DFT results

Rb2YbMgBi2 [P-4m2] was studied in r2SCAN+rVV10, where its Mg NQCC (absolute value) equals 3.62 MHz, its position of the highest-frequency peak in the magnesium NQR spectrum equals 1.09 MHz, its V_zz(Bi) equals -41.1 ×10²¹ V/m², its η_Q(Bi) equals 0.60, its Bi NQCC (absolute value) equals 419 MHz and its position of the highest-frequency peak in the bismuth NQR spectrum equals 67.8 MHz.

Sr3Pt3Ga2 [Pnma] was studied in r2SCAN, where its nearest-neighbour Pt–Ga distance equals 2.48 angstrom and its nearest-neighbour Sr–Pt distance equals 3.02 angstrom.

Within r2SCAN, CuAu6In [Amm2] is found to have an ω_p of 7.07 eV, a root-mean-square Fermi velocity of 10.9 ×10⁵ m/s, a ρλ of 11.1 ×10⁻¹⁶ Ω m², a minimum plasma frequency of 6.86 eV, a largest intraband plasma frequency of 7.24 eV and a ρλ along the most favorable axis of 10.9 ×10⁻¹⁶ Ω m².

N-type carriers in Na3In(PO4)2 [C2/m] was studied in r2SCAN + spin-orbit coupling, where its thermopower S with 1e+18 carriers/cm³ at 900 K equals -557 μV/K, its thermopower S with 1e+19 carriers/cm³ at 900 K equals -360 μV/K and its thermopower S with 1e+20 carriers/cm³ at 900 K equals -175 μV/K.

Mg2Ga2Sn [P4/mbm] was studied in r2SCAN, where its V_zz(Mg) equals 1.22 ×10²¹ V/m², its η_Q(Mg) equals 0.08, its Mg NQCC (absolute value) equals 5.88 MHz, its position of the highest-frequency peak in the magnesium NQR spectrum equals 1.76 MHz, its V_zz(Ga) equals -3.53 ×10²¹ V/m² and its η_Q(Ga) equals 0.15.

Within r2SCAN, Sc4Rh2Pd3 [P-3m1] is found to have a ρλ along the worst axis of 17.6 ×10⁻¹⁶ Ω m².

Within r2SCAN, Si(100) contacted by C49-TiSi2, with S segregation is found to have an interfacial energy of 1.05 J/m^2.

Within r2SCAN+rVV10, a film of V(100) on Ca(100) is found to have a work of interfacial separation of 1.50 J/m^2, a smallest cross-interface atomic separation of 2.91 angstrom and a CPD of 1.14 eV.

Ba3Ag9In2 [Immm] was studied in r2SCAN, where its E_form equals -0.23 eV per atom.

Within r2SCAN, MgFe6Al6 [Immm] is found to have a Bader partial charge averaged over Mg sites of 1.62 e, a Bader partial charge averaged over Fe sites of -1.30 e and a Bader partial charge averaged over Al sites of 1.03 e.

Within r2SCAN+D3(BJ)-ATM, Ba3Lu2O7 [I4/mmm] ((110) in-plane biaxial strain of +1%) is found to have a density of states N(E) averaged over approximately E_F ± 0.4 eV of 0.894 states/eV per atom, an elastic strain energy of 2.130 meV atom⁻¹ and a mean in-plane stress σ_∥ (positive = tensile) of 1.846 GPa.

Within r2SCAN, Ta4V2Au3C3 [C2/c] is found to have an average volume per atom of 14.0 Å³/atom.

The (01-15) surface of Li2Hf2IrPtAlSn [R3m] was studied in r2SCAN (remark: may be polar), where its surface formation energy equals 1.72 J/m^2.

Yb(OH)2Cl [P21/m] was studied in r2SCAN+rVV10, where its single-crystal elastic constant C46 equals 5.0 GPa.

Zn6S2TeSe3 [P1] was studied in LDA, where its theoretical direct gap E_g,dir equals 1.341 eV.

Within r2SCAN, La2YbRhO6 [P21/c] is found to have an average volume per atom of 13.5 Å³/atom.

Within r2SCAN+rVV10, a neutral Te vacancy in Ga2TeSe2 [I41md] (Te-rich) is found to have a defect formation enthalpy ΔH_f of 2.22 eV.

Within SevenNet-0 (machine-learned potential), HfPtAl [P63/mmc] is found to have a lowest ω_opt(Γ) (< 0 if imaginary) of -68.53 cm-1.

Rb2Al2V2O9 [P-1] was studied in r2SCAN, where its effective hole mass along a direction 7 degrees from the crystallographic b axis equals 6.1 m₀, its hole mass 4° off the ab-plane normal equals 12 m₀ and its hole effective mass at 13 degrees from the crystallographic a direction equals 19 m₀.

Within r2SCAN+rVV10, AuSbTe [C2/c] (at 600 kelvin) is found to have a median group speed of heat-carrying modes in the direction of best heat conduction of 1.1 km s⁻¹ and a median lifetime of phonons carrying heat along the best-conducting direction of 12 ps.

SrPd6Cu6 [Immm] was studied in r2SCAN, where its L* equals 79, its color coordinate a* equals 2, its colour coordinate b* equals 4 and its colour coordinate C* (CIELAB) equals 5.

Y3Rh2Ge7 [Cmmm] was studied in r2SCAN, where its reflectivity for light of wavelength 450 nm equals 57 %, its reflectivity for light of wavelength 550 nm equals 55 %, its reflectivity for light of wavelength 633 nm equals 57 % and its reflectivity for light of wavelength 650 nm equals 57 %.

Within r2SCAN+rVV10, a (100)-oriented surface of Sr3AlSb3 [Cmce] (top layer 2 Sr, then 2 Sb, from the bulk band edges) is found to have an E_vac − E_VBM of 3.76 eV.

KGeSb [R3m] was studied in r2SCAN+rVV10, where its DOS effective mass m_d* of the conduction band equals 1.1 m₀, its effective density of states in the conduction band at 300 K equals 2.8e+19 cm^-3, its E_CB2 − E_CB1 equals 1.24 eV, its effective mass (holes) equals 0.34 m₀, its DOS effective mass m*_DOS (holes) equals 0.99 m₀ and its effective density of states in the valence band at 300 K equals 2.5e+19 cm^-3.